When InAg3CaSr (Cm, No. 8) is calculated with HSE06, the volume of the conventional unit cell is 312.2 Å³ and the number of formula units Z is 2.

We ran MACE-MPA-0 (machine-learned potential) on SnTiSrBaO6 (F-43m, No. 216) and found that its volume of the conventional unit cell (Z = 4) is 535.2 Å³.

We ran PBEsol on CuLi2P (Cmcm, No. 63) and found that its volume of the conventional unit cell is 227.9 Å³ and its number of formula units Z is 4.

We ran PET-OMat-S (machine-learned potential) on InAu2Zr2 (P4/mbm, No. 127) and found that its volume of the conventional unit cell is 208.9 Å³ and its number of atoms in the cell is 10.

When Cr2KSbO6 (P6_3/mcm, No. 193) is calculated with r2SCAN, the volume of the conventional unit cell (20 atoms) is 311.4 Å³.

We ran r2SCAN on Cu3ZrSi2 (C2/m, No. 12) and found that its volume of the conventional unit cell is 335.3 Å³ and its number of formula units Z is 4.

When O3-type TiNaS2 is calculated with r2SCAN, the volume of the conventional unit cell (hexagonal axes) is 220.2 Å³, the number of atoms in the cell is 12 and the volume per atom is 18.35 Å³.

We ran r2SCAN on MnBaPoO6 (P312, No. 149) and found that its volume of the conventional unit cell (Z = 1) is 139.0 Å³ and its volume per atom is 15.44 Å³.

When CsCu2ICl2 (Cmcm) is calculated with r2SCAN+rVV10, the volume of the conventional unit cell (24 atoms) is 661.4 Å³.

We ran r2SCAN on Sn3Cu4 (R-3m, No. 166) and found that its volume of the conventional unit cell (hexagonal axes) is 391.2 Å³ and its number of atoms in the cell is 21.

We ran PET-MAD-S 1.6 (machine-learned potential) on CdPb4S5 (Immm, No. 71) and found that its volume of the conventional unit cell is 508.8 Å³ and its number of formula units Z is 2.

When Au4AgBa2Sb3 (P-4m2, No. 115) is calculated with r2SCAN, the volume of the conventional unit cell is 260.0 Å³, the number of formula units Z is 1 and the volume per atom is 26.00 Å³.